Calculated properties

- TaB2 [I41/amd]: r2SCAN meta-GGA average QTAIM charge of Ta 1.57 e, average QTAIM charge of B -0.78 e
- cubic Pr₅Ru₃Al₂ [I2₁3, No. 199]: r2SCAN meta-GGA average QTAIM charge of Pr 1.14 e, average QTAIM charge of Ru -2.39 e, average QTAIM charge of Al 0.72 e
- cubic Zr₄Ru₇Ge₆ [Im3̄m, No. 229]: r2SCAN meta-GGA average QTAIM charge of Zr 1.74 e, average QTAIM charge of Ru -0.66 e, average QTAIM charge of Ge -0.39 e
- tetragonal Pb₈Te [I4/mmm, No. 139]: r2SCAN meta-GGA average QTAIM charge of Pb 0.08 e, average QTAIM charge of Te -0.64 e
- Fr2MoI6 [Fm-3m]: r2SCAN+U+rVV10 average QTAIM charge of Fr 0.83 e, average QTAIM charge of Mo 1.24 e, average QTAIM charge of I -0.48 e
- cubic V₆CoIr [Pm3̄, No. 200]: r2SCAN meta-GGA average QTAIM charge of V 0.66 e, average QTAIM charge of Co -1.50 e, average QTAIM charge of Ir -2.47 e
- ThRu4B4 [I41/acd]: r2SCAN meta-GGA average QTAIM charge of Th 1.93 e, average QTAIM charge of Ru -0.21 e, average QTAIM charge of B -0.28 e
- triclinic BaLa₂Co₃O₉ [P1̄, No. 2]: r2SCAN+U average QTAIM charge of Ba 1.57 e, average QTAIM charge of La 2.18 e, average QTAIM charge of Co 1.69 e, average QTAIM charge of O -1.22 e
- Ag2ZrTi2S6 [P-31m]: r2SCAN meta-GGA average QTAIM charge of Ag 0.54 e, average QTAIM charge of Zr 2.11 e, average QTAIM charge of Ti 1.73 e, average QTAIM charge of S -1.11 e
- rhombohedral Ti₃V₃Pd₂ [R32, No. 155]: r2SCAN meta-GGA average QTAIM charge of Ti 1.04 e, average QTAIM charge of V 0.31 e, average QTAIM charge of Pd -2.03 e
- monoclinic V₃Rh₇ [C2/m, No. 12]: r2SCAN meta-GGA average QTAIM charge of V 1.25 e, average QTAIM charge of Rh -0.53 e
- orthorhombic LaLuNi₂Al₄ [Amm2, No. 38]: r2SCAN meta-GGA average QTAIM charge of La 1.27 e, average QTAIM charge of Lu 1.52 e, average QTAIM charge of Ni -3.02 e, average QTAIM charge of Al 0.81 e
- monoclinic Sn₂(SO₄)F₂·H₂O [P2₁/c, No. 14]: r2SCAN+rVV10 average QTAIM charge of Sn 1.59 e, average QTAIM charge of H 0.66 e, average QTAIM charge of S 4.06 e, average QTAIM charge of O -1.39 e, average QTAIM charge of F -0.80 e
- tetragonal Ta₂NbRu₃ [P4/mmm, No. 123]: r2SCAN meta-GGA average QTAIM charge of Ta 1.28 e, average QTAIM charge of Nb 1.00 e, average QTAIM charge of Ru -1.19 e
- orthorhombic MgPd₅Al₆ [Cmmm, No. 65]: r2SCAN meta-GGA average QTAIM charge of Mg 1.57 e, average QTAIM charge of Pd -2.13 e, average QTAIM charge of Al 1.51 e
- PbCd4Te5 [Imm2]: r2SCAN+rVV10 average QTAIM charge of Pb 0.74 e, average QTAIM charge of Cd 0.61 e, average QTAIM charge of Te -0.64 e
- trigonal K₃IrO₅ [P3₁21, No. 152]: r2SCAN meta-GGA average QTAIM charge of K 0.86 e, average QTAIM charge of Ir 2.30 e, average QTAIM charge of O -0.98 e
- tetragonal ScMgPd₁₄ [P4/mmm, No. 123]: r2SCAN meta-GGA average QTAIM charge of Sc 1.66 e, average QTAIM charge of Mg 1.62 e, average QTAIM charge of Pd -0.23 e
- hexagonal La₃RhSn₅ [P6̄2m, No. 189]: r2SCAN meta-GGA average QTAIM charge of La 1.39 e, average QTAIM charge of Rh -0.99 e, average QTAIM charge of Sn -0.64 e
- Am(NO3)(SO4)·3H2O [P21/m]: r2SCAN+rVV10 average QTAIM charge of N 0.90 e, average QTAIM charge of H 0.64 e, average QTAIM charge of Am 2.29 e, average QTAIM charge of S 4.08 e, average QTAIM charge of O -1.11 e
- tetragonal La₄In₂O [I4/mmm, No. 139]: r2SCAN meta-GGA average QTAIM charge of La 1.32 e, average QTAIM charge of In -1.91 e, average QTAIM charge of O -1.45 e
- orthorhombic Y₃MgPd₂CuAl₂ [Amm2, No. 38]: r2SCAN meta-GGA average QTAIM charge of Y 1.62 e, average QTAIM charge of Mg 1.33 e, average QTAIM charge of Pd -2.18 e, average QTAIM charge of Cu -2.39 e, average QTAIM charge of Al 0.28 e
- monoclinic C₃H₅KN₄O₃S [P2₁/c, No. 14]: r2SCAN+rVV10 average QTAIM charge of K 0.89 e, average QTAIM charge of C 0.42 e, average QTAIM charge of O -1.43 e, average QTAIM charge of N -0.46 e, average QTAIM charge of H 0.12 e, average QTAIM charge of S 3.39 e
- RhPdAuSn [Pmmm]: r2SCAN meta-GGA average QTAIM charge of Rh -0.28 e, average QTAIM charge of Pd -0.23 e, average QTAIM charge of Au -0.40 e, average QTAIM charge of Sn 0.91 e
- Ho6Mn23 [Fm-3m]: r2SCAN meta-GGA average QTAIM charge of Ho 1.25 e, average QTAIM charge of Mn -0.32 e
- orthorhombic Rb₂SeO₄ [Pnma, No. 62]: r2SCAN meta-GGA average QTAIM charge of Rb 0.89 e, average QTAIM charge of Se 2.92 e, average QTAIM charge of O -1.18 e
- Ti4C3 [C2/m]: r2SCAN meta-GGA average QTAIM charge of Ti 1.51 e, average QTAIM charge of C -2.02 e
- monoclinic C₁₀H₁₁N₃O₃ [Cc, No. 9]: r2SCAN+rVV10 average QTAIM charge of C 0.32 e, average QTAIM charge of H 0.21 e, average QTAIM charge of O -1.08 e, average QTAIM charge of N -0.76 e
- triclinic Cu₃OF₅ [P1̄, No. 2]: r2SCAN meta-GGA average QTAIM charge of Cu 1.46 e, average QTAIM charge of O -0.93 e, average QTAIM charge of F -0.69 e
- Pd4InSb [Pnma]: r2SCAN meta-GGA average QTAIM charge of Pd -0.31 e, average QTAIM charge of In 0.67 e, average QTAIM charge of Sb 0.57 e
- rhombohedral CaSc₂PaS₆ [R3, No. 146]: r2SCAN meta-GGA average QTAIM charge of Ca 1.55 e, average QTAIM charge of Sc 1.89 e, average QTAIM charge of Pa 2.28 e, average QTAIM charge of S -1.27 e
- monoclinic MnCo₅ [C2/m, No. 12]: r2SCAN meta-GGA average QTAIM charge of Mn 0.45 e, average QTAIM charge of Co -0.09 e